Computed values

Within r2SCAN+rVV10, the Pm3̄m ScPt(110)/Pm3̄m RbCaF₃(100) interface (remark: this method failed a lab check: work of separation) is found to have a work of separation per unit area of 1.18 J/m². the R3̄m KLaTe₂(112̄0)/P3̄m1 La₂O₂Se(011̄1) interface was studied in r2SCAN+rVV10, where its work of separation per unit area equals 0.778 J/m², its shortest interatomic distance across the interface equals 2.25 Å and its interface dipole equals 0.240 eV. Fm-3m Al(111) on P-3m1 SiTe2(0001) was studied in r2SCAN+rVV10, where its work of separation per unit area equals 0.878 J/m², its shortest interatomic distance across the interface equals 2.70 Å and its interfacial contact potential equals -0.891 eV. Within r2SCAN+rVV10, the P3̄m1 Ti₂O(0001)/P4̄m2 CdZnTe₂(100) [zincblende (110)] interface (remark: this method failed a lab check: work of separation) is found to have a work of separation per unit area of 2.10 J/m². Within r2SCAN+rVV10, the P3̄m1 PtSe₂(0001)/Pmmn Cu₃Al(001) interface is found to have a work of separation per unit area of 0.92 J/m², a shortest interatomic distance across the interface of 2.30 Å and an interfacial contact potential of 0.09 eV. Pnma PbBr2(001) on R-3c Al2O3(0001) was studied in r2SCAN+rVV10, where its work of separation per unit area equals 0.855 J/m², its shortest interatomic distance across the interface equals 2.38 Å and its interface dipole equals -0.0393 eV. the Pm3̄m SrHg(100)/I4/mmm Sr₄As₂O(001) interface was studied in r2SCAN+rVV10 (remark: this method failed a lab check: work of separation), where its work of separation per unit area equals 0.855 J/m².